At the r²SCAN+rVV10 level, Cs4UNp3Se8 (R-3m) shows an energy of formation of -1.76 eV per atom.
At the DFT (LDA) level, a neutral Si vacancy (V_Si) (site 5 of 5) in gamma-Ni31Si12 (43-atom host supercell, Si-rich regime) (remark: doubtful: it includes the strain energy of another functional's geometry) shows a defect formation energy of 3.27 eV.
According to r²SCAN+rVV10, Sr4P2O (P21/m, #11) has a volume of 28.2 Å³ per atom.
According to DFT-HSE06, bromosodalite (Na4Al3Si3O12Br) has a computed band gap of 6.08 eV.
According to DFT-r2SCAN, Pt6GaSn (I-42m, #121) has an absorption of a small sphere in water (400 to 700 nm) of 9.5 μm²/μm³ and an absorption of a small sphere in water (700 to 1350 nm) of 2.3 μm²/μm³.
At the DFT-r2SCAN level, Ag5Ga4 (I4/mmm, #139) shows an electrons per atom (filled shells, Ag 4d) of 9.8, a band centre from the Fermi level (filled shells, Ag 4d) of -5.18 eV, an electrons per atom (filled shells, Ga 4s) of 1.3, a band centre from the Fermi level (filled shells, Ga 4s) of -5.74 eV, an electrons per atom (filled shells, Ga 4p) of 2.1 and a band centre from the Fermi level (filled shells, Ga 4p) of -4.09 eV.
According to r²SCAN+rVV10, CsNpSnSe3 (P21/m, #11) has an electron mass (along b) of 0.17 m_e, an electron mass (at 8° from a) of 1.2 m_e and an electron mass (at 8° from the normal to the ab plane) of 4.1 m_e.
At the ωB97X level, tetragonal silver indium selenide shows a computed band gap of 4.78 eV. As measured, AgInSe2 (I-42d) has a band gap of 1.24 eV (chalcopyrite).